Calculated properties

MnCoNi2 (Pmmm) by CHGNet 0.3.0 (machine-learned potential) → unit cell volume 44.27 Å³, number of atoms in the cell 4
tetragonal CrFe (P4/nmm) by r2SCAN → unit cell volume 49.44 Å³, number of formula units Z 2
Ca4Mg2RuO4 (I4/mmm) by r2SCAN+rVV10 → unit cell volume (Z = 2) 318.6 Å³
hexagonal NaBeSb (P-6m2) by AM05 → unit cell volume 70.99 Å³, number of formula units Z 1
monoclinic NiCu6Sn (P21/m) by r2SCAN → unit cell volume (Z = 10) 1013 Å³
cubic Al4SbAs3 (P-43m) by PBEsol → unit cell volume (8 atoms) 195.5 Å³, volume per atom 24.44 Å³
rhombohedral ZnAl4Sb4S (R3m) by PBEsol → unit cell volume (hexagonal axes, Z = 3) 820.1 Å³
monoclinic Y4C7 (P21/c) by r2SCANh → unit cell volume (44 atoms) 634.9 Å³
orthorhombic V2Zn5Fe (C222) by PBEsol (remark: doubtful: two programs disagree under PBEsol) → unit cell volume (Z = 2) 208.1 Å³
cubic Li8Se3S (Pm-3m) by PET-OMAD-S (machine-learned potential) → unit cell volume 202.5 Å³, number of formula units Z 1, volume per atom 16.87 Å³
tetragonal ZrV2WN2 (I-4m2) by r2SCAN → unit cell volume 567.6 Å³, number of formula units Z 8
BaSbTeO6 (P312) by r2SCAN → unit cell volume 147.9 Å³, number of atoms in the cell 9, volume per atom 16.43 Å³